Computed values

| crystal | symmetry | method | result |
|---|---|---|---|
| stannite Cu2HgGeS4 | I-42m | HSE06 + SOC | intrinsic Seebeck coefficient at 600 K -588 μV K⁻¹; intrinsic Seebeck coefficient at 900 K -376 μV K⁻¹ |
| LiAl2PN4 | I-42m, no. 121 | HSE06 hybrid DFT | calculated E_g 4.38 eV |
| YZn2Ga | Amm2, no. 38 | r2SCAN meta-GGA | electronic DOS in a window of about ±0.2 eV centered on the Fermi energy 0.314 states/eV per atom |
| Hf3Ti2As3 | P63/mcm, no. 193 | r2SCAN meta-GGA | main component V_zz of the EFG tensor at Hf -8.31 ×10²¹ V/m²; EFG asymmetry parameter η at the Hf site 0.10; magnitude of the Hf quadrupole coupling constant 677 MHz; highest Hf NQR frequency 145 MHz; main component V_zz of the EFG tensor at Ti -1.87 ×10²¹ V/m²; EFG asymmetry parameter η at the Ti site 0.00 |